First-principles data

Ti6Te3Se [Amm2, No. 38]
functional: r2SCAN+D3(BJ)
volume of the unit cell: 417.2 Å³
number of formula units Z: 2

Y3Te2Se2 [C2/m, No. 12]
functional: hybrid DFT (HSE06)
conventional cell volume (Z = 2): 412.7 Å³

Mg2BiI [P4/mmm, No. 123]
functional: PET-OMat-S (machine-learned potential)
unit cell volume (Z = 1): 118.1 Å³

Ba3Hf2O7 [I4/mmm, No. 139]
functional: DFT (r2SCAN)
volume of the unit cell: 380.0 Å³
number of formula units Z: 2
volume per atom: 15.83 Å³

Ta2TiO6 [Cm, No. 8]
functional: DFT (r2SCAN)
conventional cell volume: 412.0 Å³
number of formula units Z: 4

CsPdTe [C2/m, No. 12]
functional: r2SCAN+rVV10
unit-cell volume (12 atoms): 420.5 Å³

In3NAs2 [Imm2, No. 44]
functional: DFT-PBEsol
conventional cell volume (Z = 2): 278.5 Å³

LuSi (lutetium monosilicide) [Cmcm, No. 63]
functional: r2SCAN+D3
cell volume: 156.2 Å³
number of formula units Z: 4